First-principles data

Crystal  Symmetry  Theory  Remark  Calculated absorption onset relative to the band gap [eV]  Photon energy hν at the 10 per micron onset of direct absorption [eV]  Optical absorption coefficient for vertical transitions at a wavelength of 589 nm [per μm]  Ideal solar conversion efficiency of a 0.5 micron thick PV cell without phonon-assisted absorption [%]
TlPuCl5  C2/c  r2SCAN+rVV10 shifted to the HSE06 gap  -  0.13  4.66  0.00  14.0
Cu4SiP8  I4_1/a  r2SCAN shifted to the HSE06 gap  -  0.20  2.42  0.66  17.9
Tl4InI5  I4/m  r2SCAN+rVV10 shifted to the HSE06 gap  -  0.08  3.29  0.00  15.6
Rb2Pu3VO12  P1  r2SCAN shifted to the HSE06 gap  -  0.11  4.00  0.00  8.1
KTlPbS2  C2/m  r2SCAN+rVV10 shifted to the HSE06 gap  -  0.18  2.44  4.0  23.8
Na3Cr2SbTe6  C2/m  r2SCAN+rVV10 shifted to the HSE06 gap  -  0.09  1.78  22  17.7
Ca4PbSn  P4/mmm  r2SCAN shifted to the HSE06 gap  -  0.24  1.45  29  24.4
Na4U3MoN8  R-3m  r2SCAN shifted to the HSE06 gap  -  0.07  1.58  21  29.3
CaY4S7  Cm  r2SCAN shifted to the HSE06 gap  -  0.99  3.69  0.00  5.4
Tl3Bi2CrSe6  C2/m  r2SCAN+rVV10 shifted to the HSE06 gap  -  0.57  1.70  17  13.4
Cd2MnTe3  P3m1  r2SCAN+rVV10 shifted to the HSE06 gap  -  0.08  2.84  1.3  20.3
Fe11O12  P-1  r2SCAN+U shifted to the HSE06 gap  -  0.02  2.27  9.0  25.1
Bi2ZnO5  Pbca  r2SCAN shifted to the HSE06 gap  -  0.43  2.53  2.0  19.8
Na3Mn2USe6  C2/m  r2SCAN shifted to the HSE06 gap  -  0.29  1.76  22  24.8
AgMnBrCl6  C2  r2SCAN+U+rVV10 shifted to the HSE06 gap  -  0.08  2.00  11  30.2
Ho5YN6  C2/m  r2SCAN shifted to the HSE06 gap  4f levels left out  0.46  1.48  20  19.3